DFT results

Calculations on CdZnS2 (P3m1) with PET-OMat-S+D3(BJ) (machine-learned potential) yield a volume of the unit cell of 88.92 Å³, a number of formula units Z of 1 and a volume per atom of 22.23 Å³. With PET-MAD-S 1.6 (machine-learned potential), we obtain for the Ag-Sn compound Ag5Sn2 (P-1, no. 2) a volume of the unit cell of 136.1 Å³, a number of formula units Z of 1 and a volume per atom of 19.45 Å³. Calculations on Ni2B (nickel boride) (I4/mcm, no. 140) with DFT-r2SCAN yield a volume of the unit cell (12 atoms) of 102.4 Å³ and a volume per atom of 8.530 Å³. Calculations on Nd2Te3 (neodymium telluride) (Pnma, no. 62) with DFT-r2SCAN yield a volume of the unit cell (20 atoms) of 661.6 Å³. Calculations on Te (I41/acd) with DFT-PBE yield a volume of the unit cell (16 atoms) of 542.4 Å³. Calculations on CsGdCdSe3 (cesium gadolinium cadmium selenide) (Cmcm, no. 63) with DFT-r2SCAN yield a volume of the unit cell of 781.0 Å³, a number of atoms in the cell of 24 and a volume per atom of 32.54 Å³. With DFT-r2SCAN, we obtain for Rh (Fm-3m, no. 225) a volume of the unit cell (4 atoms) of 55.03 Å³. Calculations on Al2NiCoMn2Si2 (P-4m2, no. 115) with DFT-PBE yield a volume of the unit cell of 90.37 Å³ and a number of atoms in the cell of 8.